Simulation summary

Q: What does r2SCAN give for Ba4MgSn3O12 (Im-3m)?
A: The imaginary part of the interband dielectric function at 0.5 eV is 6.6, the imaginary part of the interband dielectric function at 0.75 eV is 3.7, the imaginary part of the interband dielectric function at 1 eV is 2.8, the imaginary part of the interband dielectric function at 1.25 eV is 0.88, the imaginary part of the interband dielectric function at 1.5 eV is 0.95 and the imaginary part of the interband dielectric function at 2 eV is 0.28.

Q: What does r2SCAN give for NiAu4Zn3 (P4/mmm)?
A: The imaginary part of the interband dielectric function at 3 eV is 8.4 and the imaginary part of the interband dielectric function at 5 eV is 4.8.

Q: What does r2SCAN give for Ca2CuGe3 (Fmmm)?
A: The imaginary part of the interband dielectric function at 0.5 eV is 16, the imaginary part of the interband dielectric function at 0.75 eV is 19, the imaginary part of the interband dielectric function at 1 eV is 14, the imaginary part of the interband dielectric function at 1.25 eV is 11, the imaginary part of the interband dielectric function at 1.5 eV is 8.7 and the imaginary part of the interband dielectric function at 2 eV is 18.

Q: What does r²SCAN+rVV10 give for Sn3Se4 (C2/m)?
A: The imaginary part of the interband dielectric function at 3 eV is 14 and the imaginary part of the interband dielectric function at 5 eV is 9.4.

Task: estimate the r2SCAN result for Pd6AuBi3 (C2/m).
Answer: imaginary part of the interband dielectric function at 0.5 eV 67, imaginary part of the interband dielectric function at 0.75 eV 44, imaginary part of the interband dielectric function at 1 eV 39, imaginary part of the interband dielectric function at 1.25 eV 36, imaginary part of the interband dielectric function at 1.5 eV 30 and imaginary part of the interband dielectric function at 2 eV 20

Q: What does r2SCAN give for AuTi3S6 (R-3)?
A: The imaginary part of the interband dielectric function at 3 eV is 7.5 and the imaginary part of the interband dielectric function at 5 eV is 8.0.

Q: What does r2SCAN give for TiCoNiPt (Pmmm)?
A: The imaginary part of the interband dielectric function at 0.5 eV is 17, the imaginary part of the interband dielectric function at 0.75 eV is 16, the imaginary part of the interband dielectric function at 1 eV is 21, the imaginary part of the interband dielectric function at 1.25 eV is 33, the imaginary part of the interband dielectric function at 1.5 eV is 47 and the imaginary part of the interband dielectric function at 2 eV is 55.

Q: What does r2SCAN give for PdPt5Cu6 (P2/m)?
A: The imaginary part of the interband dielectric function at 0.5 eV is 54, the imaginary part of the interband dielectric function at 0.75 eV is 42, the imaginary part of the interband dielectric function at 1 eV is 33, the imaginary part of the interband dielectric function at 1.25 eV is 29, the imaginary part of the interband dielectric function at 1.5 eV is 23 and the imaginary part of the interband dielectric function at 2 eV is 16.

Q: What does r2SCAN give for Ti3Zn3O (Fd-3m)?
A: The imaginary part of the interband dielectric function at 0.5 eV is 92, the imaginary part of the interband dielectric function at 0.75 eV is 45, the imaginary part of the interband dielectric function at 1 eV is 24, the imaginary part of the interband dielectric function at 1.25 eV is 22, the imaginary part of the interband dielectric function at 1.5 eV is 22 and the imaginary part of the interband dielectric function at 2 eV is 18.

Q: What does r2SCAN give for Sc2Fe3Cu (P6_3/mmc)?
A: The imaginary part of the interband dielectric function at 3 eV is 14 and the imaginary part of the interband dielectric function at 5 eV is 7.7.

Task: estimate the r2SCAN result for Sc2ZrPd4Si4 (Immm).
Answer: imaginary part of the interband dielectric function at 3 eV 14 and imaginary part of the interband dielectric function at 5 eV 8.6

Task: estimate the r2SCAN result for WAl (P4/nmm).
Answer: imaginary part of the interband dielectric function at 0.5 eV 6.3, imaginary part of the interband dielectric function at 0.75 eV 5.6, imaginary part of the interband dielectric function at 1 eV 6.0, imaginary part of the interband dielectric function at 1.25 eV 7.7, imaginary part of the interband dielectric function at 1.5 eV 10 and imaginary part of the interband dielectric function at 2 eV 11